Calculated properties

We ran DFT-PBEsol on ZnGaSnAs3 in Imm2 and found that its bulk modulus is 63 GPa.